Compound & Symmetry & System & Method & Remark & Result \\
\hline
monoclinic lutetium oxide & C2/m & at 600 K & r2SCAN & - & κ$_L$ along a in a single 100 nm grain 1.9 W m⁻¹ K⁻¹; intragrain lattice thermal conductivity along b for a grain size of 100 nm 2.6 W m⁻¹ K⁻¹; lattice thermal conductivity along the c axis within a single 100 nm grain 1.9 W m⁻¹ K⁻¹ \\
YHSe & P$\bar{6}$m2 & at 300 K & r2SCAN & - & κ$_L$ along a in a single 100 nm grain 15 W m⁻¹ K⁻¹; intragrain lattice thermal conductivity along b for a grain size of 100 nm 15 W m⁻¹ K⁻¹; lattice thermal conductivity along the c axis within a single 100 nm grain 18 W m⁻¹ K⁻¹ \\
ordered Sr$_{0.75}$Ca$_{0.25}$Se & Cmmm & at 600 K & r2SCAN+rVV10 & - & κ$_L$ along a in a single 100 nm grain 3.0 W m⁻¹ K⁻¹; intragrain lattice thermal conductivity along b for a grain size of 100 nm 2.8 W m⁻¹ K⁻¹; lattice thermal conductivity along the c axis within a single 100 nm grain 3.3 W m⁻¹ K⁻¹ \\
Ho3CuGeS7 & P63 & at 300 K & r2SCAN & - & κ$_L$ along a in a single 100 nm grain 1.2 W m⁻¹ K⁻¹; intragrain lattice thermal conductivity along b for a grain size of 100 nm 1.2 W m⁻¹ K⁻¹; lattice thermal conductivity along the c axis within a single 100 nm grain 1.5 W m⁻¹ K⁻¹ \\
rhombohedral samarium oxyfluoride & - & at 600 K & r2SCAN & - & κ$_L$ along a in a single 100 nm grain 3.3 W m⁻¹ K⁻¹; intragrain lattice thermal conductivity along b for a grain size of 100 nm 3.3 W m⁻¹ K⁻¹; lattice thermal conductivity along the c axis within a single 100 nm grain 2.2 W m⁻¹ K⁻¹ \\
Y$_4$O$_4$S$_3$ & Amm2 & at 300 K & r2SCAN & - & κ$_L$ along a in a single 100 nm grain 5.5 W m⁻¹ K⁻¹; intragrain lattice thermal conductivity along b for a grain size of 100 nm 7.2 W m⁻¹ K⁻¹; lattice thermal conductivity along the c axis within a single 100 nm grain 2.2 W m⁻¹ K⁻¹ \\
AlMnAg2Se4 & I-4 & evaluated at temperature T = 300 K & r2SCAN+rVV10 & metallic, and in good metals electrons carry most of the heat; the lattice part leaves out scattering by electrons, so may be too high & κ$_L$ along a in a single 100 nm grain 0.74 W m⁻¹ K⁻¹; intragrain lattice thermal conductivity along b for a grain size of 100 nm 0.74 W m⁻¹ K⁻¹; lattice thermal conductivity along the c axis within a single 100 nm grain 0.68 W m⁻¹ K⁻¹ \\
AgSeO4 & C2/c & at 300 K & r2SCAN & - & κ$_L$ along a in a single 100 nm grain 2.9 W m⁻¹ K⁻¹; intragrain lattice thermal conductivity along b for a grain size of 100 nm 0.91 W m⁻¹ K⁻¹; lattice thermal conductivity along the c axis within a single 100 nm grain 2.9 W m⁻¹ K⁻¹ \\
Ba$_3$ZnTiWO$_9$ & P6$_3$mc & at 300 K & r2SCAN & - & κ$_L$ along a in a single 100 nm grain 1.9 W m⁻¹ K⁻¹; intragrain lattice thermal conductivity along b for a grain size of 100 nm 1.9 W m⁻¹ K⁻¹; lattice thermal conductivity along the c axis within a single 100 nm grain 2.1 W m⁻¹ K⁻¹ \\
Ca$_2$Bi$_2$O$_2$S$_3$ & C2/m & at 300 K & r2SCAN & - & κ$_L$ along a in a single 100 nm grain 1.1 W m⁻¹ K⁻¹; intragrain lattice thermal conductivity along b for a grain size of 100 nm 2.6 W m⁻¹ K⁻¹; lattice thermal conductivity along the c axis within a single 100 nm grain 0.97 W m⁻¹ K⁻¹ \\
Y$_4$N$_2$SeS$_2$ & C2/m & at 300 K & r2SCAN & - & κ$_L$ along a in a single 100 nm grain 3.2 W m⁻¹ K⁻¹; intragrain lattice thermal conductivity along b for a grain size of 100 nm 6.9 W m⁻¹ K⁻¹; lattice thermal conductivity along the c axis within a single 100 nm grain 3.8 W m⁻¹ K⁻¹ \\
Na$_3$Ca$_3$GaP$_4$ & P6$_3$mc & at 300 K & r2SCAN & - & κ$_L$ along a in a single 100 nm grain 1.3 W m⁻¹ K⁻¹; intragrain lattice thermal conductivity along b for a grain size of 100 nm 1.3 W m⁻¹ K⁻¹; lattice thermal conductivity along the c axis within a single 100 nm grain 1.4 W m⁻¹ K⁻¹ \\
SrGaPO & P6$_3$mc & at 600 K & r2SCAN & - & κ$_L$ along a in a single 100 nm grain 4.2 W m⁻¹ K⁻¹; intragrain lattice thermal conductivity along b for a grain size of 100 nm 4.2 W m⁻¹ K⁻¹; lattice thermal conductivity along the c axis within a single 100 nm grain 2.1 W m⁻¹ K⁻¹ \\
terbium calcium oxyborate (Ca$_4$TbO(BO$_3$)$_3$) & Cm & at 300 K & r2SCAN & - & κ$_L$ along a in a single 100 nm grain 1.3 W m⁻¹ K⁻¹; intragrain lattice thermal conductivity along b for a grain size of 100 nm 1.2 W m⁻¹ K⁻¹ \\
BaGa$_4$O$_7$ & P6$_3$/m & at 600 K & r2SCAN & - & κ$_L$ along a in a single 100 nm grain 2.4 W m⁻¹ K⁻¹; intragrain lattice thermal conductivity along b for a grain size of 100 nm 2.4 W m⁻¹ K⁻¹; lattice thermal conductivity along the c axis within a single 100 nm grain 2.2 W m⁻¹ K⁻¹ \\
Al2CrO5 & C2/c & at 600 K & r2SCAN+U & - & κ$_L$ along a in a single 100 nm grain 5.0 W m⁻¹ K⁻¹; intragrain lattice thermal conductivity along b for a grain size of 100 nm 5.5 W m⁻¹ K⁻¹; lattice thermal conductivity along the c axis within a single 100 nm grain 6.4 W m⁻¹ K⁻¹ \\
Ni2PdF6 & P-31m & at 300 K & r2SCAN+U & - & κ$_L$ along a in a single 100 nm grain 6.8 W m⁻¹ K⁻¹; intragrain lattice thermal conductivity along b for a grain size of 100 nm 6.8 W m⁻¹ K⁻¹; lattice thermal conductivity along the c axis within a single 100 nm grain 5.7 W m⁻¹ K⁻¹ \\
perovskite rubidium copper trifluoride & I4/mcm & at 300 K & r2SCAN & - & κ$_L$ along a in a single 100 nm grain 1.5 W m⁻¹ K⁻¹; intragrain lattice thermal conductivity along b for a grain size of 100 nm 1.5 W m⁻¹ K⁻¹; lattice thermal conductivity along the c axis within a single 100 nm grain 3.0 W m⁻¹ K⁻¹ \\
ScGaS$_3$ & Pnma & at 600 K & r2SCAN & - & κ$_L$ along a in a single 100 nm grain 1.4 W m⁻¹ K⁻¹; intragrain lattice thermal conductivity along b for a grain size of 100 nm 5.4 W m⁻¹ K⁻¹; lattice thermal conductivity along the c axis within a single 100 nm grain 1.7 W m⁻¹ K⁻¹ \\
scandium(III) selenide (Sc$_2$Se$_3$) & C2/c & at 300 K & r2SCAN & - & κ$_L$ along a in a single 100 nm grain 2.1 W m⁻¹ K⁻¹; intragrain lattice thermal conductivity along b for a grain size of 100 nm 2.4 W m⁻¹ K⁻¹; lattice thermal conductivity along the c axis within a single 100 nm grain 2.9 W m⁻¹ K⁻¹ \\
YSc$_3$O$_6$ & P2$_1$/m & at 300 K & r2SCAN & - & κ$_L$ along a in a single 100 nm grain 3.6 W m⁻¹ K⁻¹; intragrain lattice thermal conductivity along b for a grain size of 100 nm 7.6 W m⁻¹ K⁻¹; lattice thermal conductivity along the c axis within a single 100 nm grain 4.2 W m⁻¹ K⁻¹ \\
double perovskite Sr$_2$DyRuO$_6$ & - & at 600 K & r2SCAN & - & κ$_L$ along a in a single 100 nm grain 1.6 W m⁻¹ K⁻¹; intragrain lattice thermal conductivity along b for a grain size of 100 nm 1.5 W m⁻¹ K⁻¹; lattice thermal conductivity along the c axis within a single 100 nm grain 1.6 W m⁻¹ K⁻¹ \\
tin tungstate (SnWO$_4$) & P2$_1$/c & at 300 K & r2SCAN & - & κ$_L$ along a in a single 100 nm grain 1.1 W m⁻¹ K⁻¹; intragrain lattice thermal conductivity along b for a grain size of 100 nm 1.6 W m⁻¹ K⁻¹; lattice thermal conductivity along the c axis within a single 100 nm grain 1.1 W m⁻¹ K⁻¹ \\
W$_3$MoSe$_4$S$_4$ & P3m1 & at 600 K & r2SCAN+rVV10 & - & κ$_L$ along a in a single 100 nm grain 23 W m⁻¹ K⁻¹; intragrain lattice thermal conductivity along b for a grain size of 100 nm 23 W m⁻¹ K⁻¹; lattice thermal conductivity along the c axis within a single 100 nm grain 0.33 W m⁻¹ K⁻¹ \\
löllingite-type ruthenium diarsenide & - & at 600 K & r2SCAN & - & κ$_L$ along a in a single 100 nm grain 11 W m⁻¹ K⁻¹; intragrain lattice thermal conductivity along b for a grain size of 100 nm 12 W m⁻¹ K⁻¹; lattice thermal conductivity along the c axis within a single 100 nm grain 13 W m⁻¹ K⁻¹ \\
La$_2$CoTiO$_6$ & P2$_1$/c & at 300 K & r2SCAN+U & - & κ$_L$ along a in a single 100 nm grain 2.7 W m⁻¹ K⁻¹; intragrain lattice thermal conductivity along b for a grain size of 100 nm 2.4 W m⁻¹ K⁻¹; lattice thermal conductivity along the c axis within a single 100 nm grain 2.8 W m⁻¹ K⁻¹ \\
Cu$_2$OCl$_2$ & Fddd & at 300 K & r2SCAN & - & κ$_L$ along a in a single 100 nm grain 3.2 W m⁻¹ K⁻¹; intragrain lattice thermal conductivity along b for a grain size of 100 nm 4.4 W m⁻¹ K⁻¹; lattice thermal conductivity along the c axis within a single 100 nm grain 1.9 W m⁻¹ K⁻¹ \\
PdSiSeS$_2$ & C2/m & at 300 K & r2SCAN+rVV10 & - & κ$_L$ along a in a single 100 nm grain 0.96 W m⁻¹ K⁻¹; intragrain lattice thermal conductivity along b for a grain size of 100 nm 22 W m⁻¹ K⁻¹; lattice thermal conductivity along the c axis within a single 100 nm grain 0.91 W m⁻¹ K⁻¹ \\
YIn$_3$Se$_4$ & R$\bar{3}$m & at 300 K & r2SCAN+rVV10 & - & κ$_L$ along a in a single 100 nm grain 0.92 W m⁻¹ K⁻¹; intragrain lattice thermal conductivity along b for a grain size of 100 nm 0.92 W m⁻¹ K⁻¹; lattice thermal conductivity along the c axis within a single 100 nm grain 0.47 W m⁻¹ K⁻¹ \\
Bi$_2$MgSe$_4$ & R$\bar{3}$m & at 300 K & r2SCAN+rVV10 & - & κ$_L$ along a in a single 100 nm grain 2.0 W m⁻¹ K⁻¹; intragrain lattice thermal conductivity along b for a grain size of 100 nm 2.0 W m⁻¹ K⁻¹; lattice thermal conductivity along the c axis within a single 100 nm grain 0.39 W m⁻¹ K⁻¹ \\
La$_3$NiGaS$_7$ & P6$_3$ & at 600 K & r2SCAN & - & κ$_L$ along a in a single 100 nm grain 0.71 W m⁻¹ K⁻¹; intragrain lattice thermal conductivity along b for a grain size of 100 nm 0.71 W m⁻¹ K⁻¹; lattice thermal conductivity along the c axis within a single 100 nm grain 1.1 W m⁻¹ K⁻¹ \\
ZnCrP$_2$O$_7$ & P$\bar{1}$ & at 600 K & r2SCAN+U & - & κ$_L$ along a in a single 100 nm grain 1.7 W m⁻¹ K⁻¹; intragrain lattice thermal conductivity along b for a grain size of 100 nm 2.0 W m⁻¹ K⁻¹; lattice thermal conductivity along the c axis within a single 100 nm grain 1.4 W m⁻¹ K⁻¹ \\